First-principles data

DFT (r2SCAN) gives Cu2GaAl in Pmmn a number of 3d electrons per copper atom in filled states of 9.7, an E$_F$-referenced center of mass of the occupied Cu 3d partial DOS of -4.13 eV, a number of 4s electrons per gallium atom in filled states of 1.1, an E$_F$-referenced center of mass of the occupied Ga 4s partial DOS of -7.68 eV, a number of 4p electrons per gallium atom in filled states of 2.7 and an E$_F$-referenced center of mass of the occupied Ga 4p partial DOS of -4.60 eV.

r²SCAN+U+rVV10 gives Mn2SiO3(OH)2·H2O in Pca21 a number of 2p electrons per oxygen atom in filled states of 5.2 and an oxygen 2p band centre (filled states only, valence band top at zero) of -4.78 eV.

r²SCAN+rVV10 gives ZrCl$_4$ (zirconium chloride) in Pca2$_1$, No. 29 a number of 4d electrons per zirconium atom in filled states of 2.4, a number of 3p electrons per chlorine atom in filled states of 5.3 and a chlorine 3p band centre (filled states only, valence band top at zero) of -1.43 eV.

DFT (r2SCAN) gives Ba6Mn5OS15 in C2221 a number of 3p electrons per sulfur atom in filled states of 4.9 and a sulfur 3p band centre (filled states only, valence band top at zero) of -2.37 eV.

DFT (r2SCAN) predicts that Na3 O3 Se1 V1 in R3c, No. 161 has a number of 3d electrons per vanadium atom in filled states of 3.1, a vanadium 3d band centre (filled states only, valence band top at zero) of -3.24 eV, a number of 2p electrons per oxygen atom in filled states of 4.9, an oxygen 2p band centre (filled states only, valence band top at zero) of -2.54 eV, a number of 4p electrons per selenium atom in filled states of 5.0 and a selenium 4p band centre (filled states only, valence band top at zero) of -0.57 eV.

DFT (r2SCAN) predicts that SrCmIO$_6$ in P-31c, No. 163 has a number of 2p electrons per oxygen atom in filled states of 5.0 and an oxygen 2p band centre (filled states only, valence band top at zero) of -2.93 eV.

DFT (r2SCAN) predicts that Ge1 La2 O2 S3 in Pnma, No. 62 has a number of 5d electrons per lanthanum atom in filled states of 1.3, a lanthanum 5d band centre (filled states only, valence band top at zero) of -2.31 eV, a number of 4f electrons per lanthanum atom in filled states of 0.2, a lanthanum 4f band centre (filled states only, valence band top at zero) of -1.44 eV, a number of 4s electrons per germanium atom in filled states of 1.2 and a germanium 4s band centre (filled states only, valence band top at zero) of -9.78 eV.

DFT (r2SCAN) gives Mg$_4$InGa intermetallic in C2/m, No. 12 a number of 5s electrons per indium atom in filled states of 1.5, an E$_F$-referenced center of mass of the occupied In 5s partial DOS of -5.58 eV, a number of 5p electrons per indium atom in filled states of 3.2, an E$_F$-referenced center of mass of the occupied In 5p partial DOS of -2.85 eV, a number of 4s electrons per gallium atom in filled states of 1.7 and an E$_F$-referenced center of mass of the occupied Ga 4s partial DOS of -6.03 eV.

r²SCAN+U predicts that Cu1 Lu2 O14 Po2 S2 in P-1, No. 2 has a number of 5d electrons per lutetium atom in filled states of 1.2, a lutetium 5d band centre (filled states only, valence band top at zero) of -3.72 eV, a number of 4f electrons per lutetium atom in filled states of 14, a lutetium 4f band centre (filled states only, valence band top at zero) of -2.13 eV, a number of 3d electrons per copper atom in filled states of 9.2 and a copper 3d band centre (filled states only, valence band top at zero) of -3.15 eV.

DFT (r2SCAN) gives Cu2 Fe1 Ge1 Se4 in I-42m, No. 121 a number of 3d electrons per copper atom in filled states of 9.8, a copper 3d band centre (filled states only, valence band top at zero) of -2.04 eV, a number of 3d electrons per iron atom in filled states of 6.4, an iron 3d band centre (filled states only, valence band top at zero) of -3.08 eV, a number of 4s electrons per germanium atom in filled states of 1.4 and a germanium 4s band centre (filled states only, valence band top at zero) of -9.79 eV.

DFT (r2SCAN) predicts that K$_3$Na$_2$TcO$_6$ (potassium sodium technetium oxide) in C2/m, No. 12 has a number of 3p electrons per potassium atom in filled states of 5.9, a potassium 3p band centre (filled states only, valence band top at zero) of -12.33 eV, a number of 4d electrons per technetium atom in filled states of 4.2, a technetium 4d band centre (filled states only, valence band top at zero) of -4.32 eV, a number of 2p electrons per oxygen atom in filled states of 5.0 and an oxygen 2p band centre (filled states only, valence band top at zero) of -1.54 eV.

DFT (r2SCAN) predicts that Ti$_2$Co$_3$Zn$_2$ intermetallic in R-3m, No. 166 has a number of 3d electrons per titanium atom in filled states of 3.0, an E$_F$-referenced center of mass of the occupied Ti 3d partial DOS of -2.08 eV, a number of 3d electrons per cobalt atom in filled states of 8.0, an E$_F$-referenced center of mass of the occupied Co 3d partial DOS of -1.88 eV, a number of 3d electrons per zinc atom in filled states of 9.9 and an E$_F$-referenced center of mass of the occupied Zn 3d partial DOS of -7.15 eV.